Calculated properties

AuSn(0001) deposited on BiI3(0001) by r2SCAN+rVV10 -> shortest film–substrate distance 2.76 Å